DFT results

At the r2SCAN level, Ag4ScY3 (P4/mmm) shows a real relative permittivity (n² − k²) at 633 nm of -3.6 and an Im(ε) at 633 nm of 6.4. According to r2SCAN, La4Sn (Imma) has a real relative permittivity (n² − k²) at 633 nm of -7.9 and an Im(ε) at 633 nm of 23. At the r2SCAN level, TiGeSi (Fdd2) shows a real relative permittivity (n² − k²) at 633 nm of 7.0 and an Im(ε) at 633 nm of 21. At the r2SCAN+rVV10 level, In2AgTe4 (I-4) shows a real relative permittivity (n² − k²) at 633 nm of 8.5 and an Im(ε) at 633 nm of 1.4. According to r2SCAN, IrNi (C2/m) has a real relative permittivity (n² − k²) at 633 nm of -27 and an Im(ε) at 633 nm of 35. According to r2SCAN, Sc5Si2Sb2 (Cmce) has a real relative permittivity (n² − k²) at 633 nm of 3.5 and an Im(ε) at 633 nm of 16. According to r2SCAN, Ni2LaSrGe4 (Amm2) has a real relative permittivity (n² − k²) at 633 nm of 1.9 and an Im(ε) at 633 nm of 13. At the r2SCAN+rVV10 level, Ni2NbTeSe2 (P21/m) shows a real relative permittivity (n² − k²) at 633 nm of 11 and an Im(ε) at 633 nm of 14. At the r2SCAN level, MoW2B (Cmcm) shows a real relative permittivity (n² − k²) at 633 nm of 4.4 and an Im(ε) at 633 nm of 29. At the r2SCAN level, Fe2CaP2 (I4/mmm) shows a real relative permittivity (n² − k²) at 633 nm of 1.7 and an Im(ε) at 633 nm of 22. According to r2SCAN, Ba3Ag9Au2 (Immm) has a real relative permittivity (n² − k²) at 633 nm of -7.9 and an Im(ε) at 633 nm of 13. At the r2SCAN level, GaPt4Sr2Ge3 (P-4m2) shows a real relative permittivity (n² − k²) at 633 nm of -8.8 and an Im(ε) at 633 nm of 16. According to r2SCAN+rVV10, Ba2GaBi4 (I4/mmm) has a real relative permittivity (n² − k²) at 633 nm of -11 and an Im(ε) at 633 nm of 11. According to r2SCAN, Zn2ScSi (P4/mmm) has a real relative permittivity (n² − k²) at 633 nm of 8.8 and an Im(ε) at 633 nm of 30. At the r2SCAN level, TaZn3Ga3 (R-3m) shows a real relative permittivity (n² − k²) at 633 nm of 7.8 and an Im(ε) at 633 nm of 12. At the r2SCAN level, Rh4Zn3In (R-3m) shows a real relative permittivity (n² − k²) at 633 nm of 0.68 and an Im(ε) at 633 nm of 16.